First-principles data

compound	symmetry	functional	remark	net magnetic moment [μB/formula unit]
hexagonal Co₆WTa	P-6m2	r²SCAN	doubtful; other calculations of this phase find no net moment	2.96
trigonal BiF	P-3m1	r²SCAN	-	0.00